DFT results

| crystal | symmetry | theory | result |
|---|---|---|---|
| Zn4Se3Cl2 | Pmn21 | r²SCAN+rVV10 | conventional cell volume (18 atoms) 418.7 Å³ |
| In4AgAl3 | P4/mmm, tetragonal | PBEsol | unit cell volume (Z = 1) 165.2 Å³ |
| BiTaO4 | I41/a | r²SCANh | cell volume (24 atoms) 318.5 Å³ |
| SrNi2Zn3 | P6/mmm, hexagonal | r2SCAN | cell volume (Z = 1) 98.34 Å³ |
| KLaTl2I6 | R3, rhombohedral | r2SCAN | unit-cell volume (hexagonal axes) 1481 Å³; number of formula units Z 3; volume per atom 49.38 Å³ |
| Ca2InGaPN | Imm2, orthorhombic | MACE-MPA-0 (machine-learned potential) | unit cell volume (24 atoms) 505.2 Å³; volume per atom 21.05 Å³ |
| Sr3CaBr8 | I4/mmm | PET-MAD-S 1.6 (machine-learned potential) | cell volume V 788.0 Å³; number of formula units Z 2 |
| FeNbSe4 | P-6m2, hexagonal | rev-vdW-DF2 | unit cell volume (Z = 1) 121.6 Å³; volume per atom 20.27 Å³ |
| Ti2TaNb2N5 | C2/m, monoclinic | SevenNet-l3i5 (machine-learned potential) | cell volume (20 atoms) 208.1 Å³ |
| LaIr3Si2 | P6/mmm, hexagonal | PBE | volume of the conventional unit cell (6 atoms) 102.2 Å³ |
| AuCu2PS4 | I-42m, tetragonal | PET-OMAD-S+D3(BJ) (machine-learned potential) | unit cell volume 275.5 Å³; number of atoms in the cell 16 |
| CeAg2Ga | Fm-3m, cubic | SevenNet-0 (machine-learned potential) | conventional cell volume 344.1 Å³; number of formula units Z 4 |
| YPa3N4 | P4/nmm, tetragonal | r2SCAN | volume of the conventional unit cell (Z = 4) 480.0 Å³; volume per atom 15.00 Å³ |
| Ga2AlPSb2 | P3m1, trigonal | PBEsol | volume of the conventional unit cell 155.2 Å³; number of atoms in the cell 6 |
| Ti3Mo | Cmcm, orthorhombic | r2SCAN | cell volume V 263.0 Å³; number of formula units Z 4 |
| Ti | R-3m, rhombohedral | PET-OMat-S (machine-learned potential) | unit-cell volume (hexagonal axes, 9 atoms) 156.0 Å³; volume per atom 17.33 Å³ |